Compound, Space group, Case, Method, Frequency ω at which the normalized cumulative κL reaches 50% [1/cm], Frequency ω at which the normalized cumulative κL reaches 90% [1/cm]
ZnPdF₆, "R-3, no. 148", at 300 K, r²SCAN, 62, 121
Ag3NbTe2S2, Cmm2, at 300 K, r2SCAN+rVV10, 19, 47
ScAlTeO₆, "P-31c, no. 163", at 300 K, r²SCAN, 89, 257
Ag₄Bi₂O₅, "Pnna, no. 52", at 300 K, r²SCAN, 27, 302
CaLaFeTaO₆, "Pc, no. 7", at 600 K, r2SCAN+U, 50, 259
CaMgB₁₄, "Imma, no. 74", at 600 K, r²SCAN, 149, 453
Cu₂MnGaTe₄, "I-42m, no. 121", at 300 K, r2SCAN+rVV10, 29, 72
Ca₂CrNbO₆, "P2₁/c, no. 14", at 300 K, r2SCAN+U, 82, 235
MgGa₂I₈, "C2/m, no. 12", at 300 K, r2SCAN+rVV10, 21, 61
RbNa₂Au₃As₂, "R-3m, no. 166", at 300 K, r2SCAN+rVV10, 26, 77
BiAlSe, "P2₁/m, no. 11", at 300 K, r2SCAN+rVV10, 30, 145
Ag₂MnGaSe₄, "I-4, no. 82", at 300 K, r2SCAN+rVV10, 23, 85